1. Mg3Pd2Ga4 (C2/m): r2SCAN elastic constant C46 17.5 GPa
2. orthorhombic ordered Ta₃Ga₀.₅Al₁.₅ (Amm2), spin-orbit: if heavy: the Boltzmann equation for a metal (on r2SCAN's electron-phonon coupling, with PBEsol's spin-orbit correction) resistivity due to phonon scattering at 300 K, calculated with the r2SCAN functional and any correction for spin-orbit interaction 18.23 μΩ cm, phonon-limited resistivity at 300 K along the most conductive direction (r2SCAN, with any spin-orbit correction) 9.80 μΩ cm, resistivity anisotropy ρ_max/ρ_min (r2SCAN, with any spin-orbit correction) 3.29, electronic mean free path ℓ at T = 300 K from r²SCAN, with any spin–orbit coupling correction included 12.0 nm, electron transport relaxation time τtr at 300 K (Drude model, r2SCAN, incl. any SOC correction) 21.3 fs, ρ(300 K) for 8 nm × 8 nm wire (r2SCAN, SOC-corrected where applicable) 19.6 μΩ cm
3. orthorhombic lithium lead copper fluoride (Li₂PbCuF₈) (Cmmm): r2SCAN+U Vzz(Li) 0.005 ×10²¹ V/m², EFG asymmetry parameter η at the Li site 0.49, Li quadrupolar coupling magnitude 0.0051 MHz, highest nuclear quadrupole resonance frequency of lithium 0.0026 MHz, Vzz(Pb) 19.3 ×10²¹ V/m², EFG asymmetry parameter η at the Pb site 0.67
4. Rh9IrZn2 (P4/mmm): r2SCAN real permittivity ε′ at 633 nm -28, imaginary permittivity ε″ at 633 nm 31
5. hexagonal intermetallic Mg₂IrAl (P6₃/mmc): r2SCAN interband ε2 at 3 eV 9.6, interband ε2 at 5 eV 7.5
6. monoclinic LiCuCO₃ (P2₁/c), native Li interstitial, in the growth that favours it most: r2SCAN with HSE06 band edges (remark: further charges may be stable) defect formation energy at the valence band maximum (q = +1) 0.72 eV
7. non-crystalline Al₀.₂₅Si₀.₁₂₅O₀.₆₂₅, substitutional C impurity at the O site, mean over sites, Fermi level at the valence band's top, against graphite and O2 molecules: r2SCAN (remark: the same calculation in HSE06 failed its lab check; a learned potential made the glass) formation energy of the defect with charge +2 5.05 eV, formation energy of the defect with charge +1 6.68 eV, formation energy of the defect with charge 0 8.54 eV, formation energy of the defect with charge -1 10.73 eV, formation energy of the defect with charge -2 13.92 eV
8. monoclinic ordered Sn₀.₅Ge₀.₅PO₄ (C2/m), positive charge carriers (holes): HSE06 + SOC maximum PF/τ at 300 K 16 ×10¹⁰ W/(m K² s), maximum PF/τ at 600 K 29 ×10¹⁰ W/(m K² s), maximum PF/τ at 900 K 35 ×10¹⁰ W/(m K² s)
9. tetragonal neodymium cobalt silicide (NdCoSi) (P4/nmm): r2SCAN largest local spin moment inside an atomic sphere, neglecting 4f moments 0.87 μB
10. CaTaNbO6 (P-31c), electrons: r2SCAN + SOC (remark: The electrons are so heavy that they may hop rather than move in bands, which the calculation assumes) S (900 K, doping 1e+18 cm⁻³) -898 μV K⁻¹, S (900 K, doping 1e+19 cm⁻³) -699 μV K⁻¹, S (900 K, doping 1e+20 cm⁻³) -501 μV K⁻¹, S (900 K, doping 1e+21 cm⁻³) -305 μV K⁻¹
11. orthorhombic Ba₂OSe (Pmn2₁), substitutional N impurity at the O site: r2SCAN+rVV10 with HSE06 band edges (remark: further charges may be stable) E(0/-) - E_VBM 1.34 eV, E_CBM - E(0/-) 1.56 eV
12. MgAg2Au2Ga (Pmc21): r2SCAN CIELAB lightness L* 90, CIELAB a* 1, b* (CIELAB color) 4, chroma in the CIE L*a*b* colour space 4
13. hexagonal strontium tantalum oxide (Sr₄Ta₂O₉) (P6₃/m), substitutional Eu impurity at the Sr site, site 2b at 0 0 0, in the growth that favours it most: r2SCAN with HSE06 band edges defect formation energy at the valence band maximum (q = +2) -3.18 eV, defect formation energy at the valence band maximum (q = +1) -3.31 eV, defect formation energy at the valence band maximum (q = 0) 0.12 eV, defect formation energy at the valence band maximum (q = -1) 5.52 eV
14. orthorhombic indium aluminum oxide (InAlO₃) (Pnma), at 300 K: r2SCAN lattice contribution to the thermal conductivity 6.9 W/m·K, lattice thermal conductivity without isotope scattering 7.0 W/m·K, κL at 100 nm grain size 4.5 W/m·K, lattice contribution to the thermal diffusivity 2.3 mm²/s, CV per unit volume 3.07 MJ/(m³ K), anharmonic linewidth/frequency (heat-capacity-weighted, %) 2.0
15. cubic Mg₂Si(111)/layered perovskite Ca₃Ti₂O₇(100) interface: r2SCAN+rVV10 with HSE06 band edges ΔEv (film relative to the substrate) 3.51 eV, ΔEc (film relative to the substrate) 0.02 eV
16. tetragonal intermetallic Mg₄Zr₃ (I4/mmm): r2SCAN+rVV10 modulus of rigidity (G) 35 GPa, Young's modulus E 87 GPa
17. trigonal cesium calcium mercury fluoride (Cs₃Ca₂HgF₉) (P3̄m1): r2SCAN + SOC spin-splitting energy ΔE (VB) 0.00 meV, valence-band linear Rashba/Dresselhaus spin-splitting coefficient 0.00 eV Å, SOC-induced conduction-band spin splitting 0.00 meV, spin-splitting parameter α of the conduction band 0.00 eV Å
18. trigonal ordered W₀.₇₅Mo₀.₂₅S₀.₇₅Se₁.₂₅ (P3m1): PET-MAD-S 1.6+D3(BJ) (machine-learned potential) lowest zone-centre optic mode frequency (negative when imaginary) 12.91 cm^-1
19. tetragonal intermetallic MgNiPt₆ (P4/mmm): r2SCAN formation energy per atom -0.4 eV per atom
20. cubic strontium lanthanum iron oxide (Sr₂LaFeO₆) (Fm3̄m): HSEsol (remark: not the ground state; doubtful) hole conductivity effective mass (directional harmonic mean) 1.764 m_0
21. monoclinic thallium manganese fluoride (TlMnF₄) (C2/c): r2SCAN+U and HSE06 optical permittivity ε_opt 3.02, ε_ion 10.9, refractive index 1.74, linear birefringence 0.008, reflectivity below the band gap 0.073, electronic dipole polarizability 8.71 Å³ per formula unit
22. Ca3Ga11 (Immm): r2SCAN resistivity × MFP, worst axis 21.2 ×10⁻¹⁶ Ω m²
23. Pb2PdBr6 (P21/c): r2SCAN+rVV10 centre of gravity of the occupied Br 4p states with respect to the top of the valence band -2.30 eV
24. tetragonal intermetallic La₂ScRh₄Ga₃ (P4̄m2): r2SCAN resistivity × MFP, worst axis 19.5 ×10⁻¹⁶ Ω m²
25. amorphous Hf43La38Ta19 oxide: r2SCAN+rVV10 (remark: a learned potential made the glass) density 7.942 g/cm³, elastic modulus 111.685 GPa, average cation CN 6.595, bond length (mean) 2.255 Å, formation energy per atom -3.643 eV per atom
26. tetragonal lithium barium oxide (LiBaO) (P4/nmm): r2SCAN modulus of rigidity (G) 19 GPa, Young's modulus E 48 GPa
27. L12-ordered Fe₃Pt, substitutional Cr impurity at the Pt site, 1 in 8: BEEF-vdW (remark: doubtful) ΔE_sub 1.0 eV
28. orthorhombic bismuth indium oxide (BiInO₃) (Pnma), n-type conduction: HSE06 + SOC S (900 K, doping 1e+18 cm⁻³) -729 μV K⁻¹, S (900 K, doping 1e+19 cm⁻³) -531 μV K⁻¹, S (900 K, doping 1e+20 cm⁻³) -335 μV K⁻¹, S (900 K, doping 1e+21 cm⁻³) -150 μV K⁻¹
29. CsYSnCl6 (P312): r2SCAN+rVV10 electron effective mass for density of states calculations 3.3 m_0, Nc at 300 K 1.5e+20 cm^-3, gap to the next-higher conduction band 0.09 eV, hole effective mass mh* 9.5 m_0, m*_DOS,h 10 m_0, Nv at 300 K 8.2e+20 cm^-3
30. non-crystalline Se₄₃Sb₃₆Ge₂₁: r2SCAN with HSE06's shift (remark: a learned potential made the glass) n (λ = 1550 nm) 4.122
31. monoclinic Bi₆MgO₇(PO₄)₂ (C2): HSE06 calculated E_gap 4.2 eV
32. cubic intermetallic YAu₅ (F4̄3m): r2SCAN formation energy per atom -0.5 eV per atom